Calculated properties

- BaSnF6 (space group Fm-3m), +1.6% biaxial strain in the (111) plane: HSE06 volume 23.8 A^3/atom
- SnAlNi (space group F-43m): r²SCAN plasma frequency 7.22 eV, √⟨v_F²⟩ 10.2 ×10⁵ m/s, resistivity–mean free path product (ρλ) 9.86 ×10⁻¹⁶ Ω m²
- Ni8N (space group Fm-3m): r²SCAN bulk elastic modulus 220 GPa
- Ag2CdSnSe2S2 (space group C2): r2SCAN+rVV10 and r2SCAN Fröhlich coupling constant α for electrons 0.242, electron polaron stabilization energy 6.1 meV, electron-polaron mass m_pol 0.087 m₀, hole Fröhlich coupling constant 0.663, hole-polaron binding energy Eb 17 meV, average energy of the polar longitudinal-optic modes 25 meV
- magnesium orthovanadate (space group R-3m): r²SCAN shear modulus of elasticity 71 GPa, tensile modulus 179 GPa
- Rb2PaTaO6 (space group P4mm): r²SCAN E(VB) − E(VB−1) 0.19 eV
- EuOHCl (space group P63mc): r²SCAN bulk elastic modulus 41 GPa
- CuNiZrHf (space group Amm2): r²SCAN shortest Ni–Cu bond length 2.58 Å, shortest Hf–Ni bond length 2.69 Å, shortest Zr–Cu bond length 2.70 Å
- IrZrSc3 (space group C2/m), Mössbauer hyperfine parameters of 193Ir: r²SCAN iridium isomer shift referenced to metallic iridium 1.83 mm/s
- Cu2BaB2 (space group I4/mmm): PBEsol (remark: without LO-TO splitting) highest optical phonon frequency at Γ 534 cm^-1
- InCu4Y2Ge3 (space group P-4m2): r²SCAN C11 171 GPa, C12 50.3 GPa, C13 84.0 GPa, C33 151 GPa, C44 52.6 GPa, C66 56.6 GPa
- CrTlGeS3 (space group P21/m): r²SCAN saturation magnetic polarisation Js 0.26 T
- CrMgCa2N4 (space group Pmn21): HSE06 theoretical min. direct gap 2.67 eV, theoretical band gap with SOC 2.64 eV
- C10H8F3NO3S (space group P21): r2SCAN+rVV10 S quadrupolar coupling constant CQ (absolute value) 34.1 MHz, maximum sulfur nuclear quadrupole resonance (NQR) frequency 17.4 MHz
- VTlCs2I6 (space group C2/m): r2SCAN+U+rVV10 theoretical electronic band gap 1.06 eV
- Zn2OS (space group I-42d), point defect V_S: r2SCAN with HSE06 band edges (remark: further charges may be stable) transition level ε(+2/0) measured from the VBM 1.87 eV, transition level ε(+2/0) measured down from the CBM 0.68 eV